When Na₅Ni₆O₁₂ (space group P1) is calculated with r²SCAN+U shifted to the HSE06 gap, the index of refraction at 589 nm along a principal axis tilted 41° from b is 2.24, the index of refraction at 17° to the a-axis for a wavelength of 589 nm is 2.85 and the RI at 589 nm (44° from the c axis) is 2.90.

We ran r²SCAN+rVV10 shifted to the HSE06 gap on Li2PbGeTe4 (space group Cm) and found that its index of refraction at 589 nm for light polarized perpendicular to the ab-plane is 3.83, its refractive index at 589 nm for light polarized along a is 4.04 and its real part of the refractive index for E ∥ b at 589 nm is 4.33.

When NaLiSbCl6 (space group P-31c) is calculated with r²SCAN+rVV10 shifted to the HSE06 gap, the refractive index perpendicular to the c axis at 589 nm is 2.01 and the refractive index along the c axis at 589 nm is 1.97.

When FrBi(SeO₄)₂ (space group R-3) is calculated with r²SCAN shifted to the HSE06 gap+SOC, the refractive index perpendicular to the c axis at 589 nm is 1.79 and the refractive index along the c axis at 589 nm is 1.81.

We ran r²SCAN shifted to the HSE06 gap on Sr₃RuN₃ (space group Cmcm) and found that its refractive index at 589 nm for light polarized along a is 2.28, its real part of the refractive index for E ∥ b at 589 nm is 2.33 and its refractive index along the c axis at 589 nm is 2.18.

We ran r²SCAN+rVV10 shifted to the HSE06 gap on SrLaGaS₄ (space group P2₁/m) and found that its real part of the refractive index for E ∥ b at 589 nm is 2.43, its RI at 589 nm (43° from the c axis) is 2.45 and its index of refraction at 26° to the a-axis for a wavelength of 589 nm is 2.48.

When diphosphorus trisulfide (space group P2₁/c) is calculated with r²SCAN+rVV10 shifted to the HSE06 gap, the real part of the refractive index for E ∥ b at 589 nm is 2.44, the refractive index at 589 nm for light polarized along a is 2.66 and the index of refraction at 589 nm for light polarized perpendicular to the ab-plane is 2.87.

We ran r²SCAN shifted to the HSE06 gap on tricalcium magnesium disilicate (space group C2/c) and found that its index of refraction at 16° to the a-axis for a wavelength of 589 nm is 1.72, its real part of the refractive index for E ∥ b at 589 nm is 1.72 and its RI at 589 nm (18° from the c axis) is 1.74. Experimentally, Ca3MgSi2O8 (merwinite) has a refractive index of 1.71 (at 589 nm, single value listed).

When Cs₂KNbPo₄ (space group I-42m) is calculated with r²SCAN shifted to the HSE06 gap+SOC, the refractive index perpendicular to the c axis at 589 nm is 2.61 and the refractive index along the c axis at 589 nm is 2.87.

We ran r²SCAN shifted to the HSE06 gap on Cs₂Na₁₂S₇ (space group P-3) and found that its refractive index perpendicular to the c axis at 589 nm is 1.98 and its refractive index along the c axis at 589 nm is 1.99.

We ran r²SCAN+U shifted to the HSE06 gap on Sr₂ScWO₆ (space group P2₁/c) and found that its index of refraction at 51° to the a-axis for a wavelength of 589 nm is 1.82, its real part of the refractive index for E ∥ b at 589 nm is 2.30 and its RI at 589 nm (16° from the c axis) is 2.72.

We ran r²SCAN+U shifted to the HSE06 gap on ZnFeF₅·2H₂O (space group Imma) and found that its refractive index at 589 nm for light polarized along a is 1.53, its real part of the refractive index for E ∥ b at 589 nm is 1.50 and its refractive index along the c axis at 589 nm is 1.51.

We ran r²SCAN shifted to the HSE06 gap+SOC on yttrium(III) telluride (space group R-3) and found that its refractive index perpendicular to the c axis at 589 nm is 3.55 and its refractive index along the c axis at 589 nm is 3.53.

When Rb₂Y₂UTe₆ (space group C2/m) is calculated with r²SCAN+rVV10 shifted to the HSE06 gap, the index of refraction at 589 nm for light polarized perpendicular to the ab-plane is 2.37, the index of refraction at 589 nm along a principal axis tilted 26° from b is 2.72 and the index of refraction at 26° to the a-axis for a wavelength of 589 nm is 2.76.

When Ni(BF₄)₂ (space group C2/c) is calculated with r²SCAN+U+rVV10 shifted to the HSE06 gap, the RI at 589 nm (almost normal to the bc plane) is 1.38, the real part of the refractive index for E ∥ b at 589 nm is 1.40 and the RI at 589 nm (7° from the c axis) is 1.41.

We ran r²SCAN+U+rVV10 shifted to the HSE06 gap on manganese(IV) carbonate (space group R-3) and found that its refractive index perpendicular to the c axis at 589 nm is 2.52 and its refractive index along the c axis at 589 nm is 1.94.